Simulation summary

compound & space group & functional & upper-bound estimate of the polarization reversal barrier Eb [meV per atom] & polar double-well depth (upper bound) [meV per atom] & upper limit of the intrinsic coercive field [MV/cm] & E_nonpolar − E_polar [meV per atom] \\
\hline
BiTeO4 & C2 & DFT-r2SCAN & 125 & 125 & 77.8 & 125 \\
MgCa2AsP & Cmc21 & DFT-r2SCAN & 91.1 & 91.1 & 97.2 & 91.1 \\